Computed values

## Ba4PdSi3 in Pmm2
r²SCAN results
interband ε2 (0.5 eV): 19
interband ε2 (0.75 eV): 19
interband ε2 (1 eV): 18
interband ε2 (1.25 eV): 13
interband ε2 (1.5 eV): 12
interband ε2 (2 eV): 12